DFT results

crystal; symmetry; theory; result
La4InSnO; Cmcm; r²SCAN; "oxygen 2p occupation number per atom 4.7; barycentre of the filled part of the O 2p band referenced to the Fermi energy -5.28 eV"
Cu4VCl6F; Cm; r²SCAN+U; "copper 3d occupation number per atom 9.7; barycentre of the filled part of the Cu 3d band referenced to the Fermi energy -0.97 eV; vanadium 3d occupation number per atom 3.5; barycentre of the filled part of the V 3d band referenced to the Fermi energy -1.63 eV; chlorine 3p occupation number per atom 5.6; barycentre of the filled part of the Cl 3p band referenced to the Fermi energy -4.39 eV"
Hf4MnNiP2; Pm; r²SCAN; "phosphorus 3p occupation number per atom 3.8; barycentre of the filled part of the P 3p band referenced to the Fermi energy -4.58 eV"
Tl2Ta2(HP5O16)(PO4)2; P21/m; r²SCAN; "hydrogen 1s occupation number per atom 0.3; band center ε_1s − E_VBM of occupied H states -8.83 eV; phosphorus 3p occupation number per atom 1.1; band center ε_3p − E_VBM of occupied P states -6.04 eV; oxygen 2p occupation number per atom 4.9; band center ε_2p − E_VBM of occupied O states -3.63 eV"
La2Bi4O9; C2; r²SCAN; "bismuth 6p occupation number per atom 1.4; band center ε_6p − E_VBM of occupied Bi states -3.71 eV; oxygen 2p occupation number per atom 4.9; band center ε_2p − E_VBM of occupied O states -2.47 eV"
NbPtGa; P63/mmc; r²SCAN; "gallium 4p occupation number per atom 2.4; barycentre of the filled part of the Ga 4p band referenced to the Fermi energy -3.92 eV"
Ba2Ag4SbAs3; P-4m2; r²SCAN; "antimony 5p occupation number per atom 3.7; barycentre of the filled part of the Sb 5p band referenced to the Fermi energy -2.98 eV; arsenic 4s occupation number per atom 1.8; barycentre of the filled part of the As 4s band referenced to the Fermi energy -10.62 eV; arsenic 4p occupation number per atom 4.3; barycentre of the filled part of the As 4p band referenced to the Fermi energy -2.50 eV"
CaCu; Pnma; r²SCAN; "copper 3d occupation number per atom 9.9; barycentre of the filled part of the Cu 3d band referenced to the Fermi energy -3.03 eV"
TaCoGa; P-62m; r²SCAN; "gallium 4p occupation number per atom 2.5; barycentre of the filled part of the Ga 4p band referenced to the Fermi energy -3.95 eV"
LaPdGe; P-6m2; r²SCAN; "germanium 4s occupation number per atom 1.4; barycentre of the filled part of the Ge 4s band referenced to the Fermi energy -8.41 eV; germanium 4p occupation number per atom 2.9; barycentre of the filled part of the Ge 4p band referenced to the Fermi energy -2.21 eV"
SrLa2SnN4; Cmcm; r²SCAN; "tin 5p occupation number per atom 1.2; band center ε_5p − E_VBM of occupied Sn states -3.38 eV; nitrogen 2p occupation number per atom 4.2; band center ε_2p − E_VBM of occupied N states -1.79 eV"
Co4Sn5; P21/m; r²SCAN; "cobalt 3d occupation number per atom 8.0; barycentre of the filled part of the Co 3d band referenced to the Fermi energy -1.69 eV; tin 5s occupation number per atom 1.4; barycentre of the filled part of the Sn 5s band referenced to the Fermi energy -7.65 eV; tin 5p occupation number per atom 2.7; barycentre of the filled part of the Sn 5p band referenced to the Fermi energy -3.65 eV"
C15H8Cl5NO; P-1; r²SCAN+rVV10; "nitrogen 2p occupation number per atom 3.5; band center ε_2p − E_VBM of occupied N states -3.55 eV; chlorine 3p occupation number per atom 5.0; band center ε_3p − E_VBM of occupied Cl states -3.83 eV"
Sc2PtCuAl4; Amm2; r²SCAN; "scandium 3d occupation number per atom 1.9; barycentre of the filled part of the Sc 3d band referenced to the Fermi energy -2.06 eV; platinum 5d occupation number per atom 9.0; barycentre of the filled part of the Pt 5d band referenced to the Fermi energy -4.54 eV; copper 3d occupation number per atom 9.7; barycentre of the filled part of the Cu 3d band referenced to the Fermi energy -4.00 eV"
Rb2PuHfTe4; P2/m; r²SCAN+rVV10; "rubidium 4p occupation number per atom 6.0; barycentre of the filled part of the Rb 4p band referenced to the Fermi energy -12.73 eV; plutonium 6d occupation number per atom 2.0; plutonium 5f occupation number per atom 5.6; barycentre of the filled part of the Pu 5f band referenced to the Fermi energy -0.86 eV; hafnium 5d occupation number per atom 2.7"
Cu2MgSnSe4; P-42m; r²SCAN; "copper 3d occupation number per atom 9.8; barycentre of the filled part of the Cu 3d band referenced to the Fermi energy -1.76 eV; tin 5s occupation number per atom 1.4; barycentre of the filled part of the Sn 5s band referenced to the Fermi energy -8.46 eV; tin 5p occupation number per atom 2.0; selenium 4p occupation number per atom 4.9"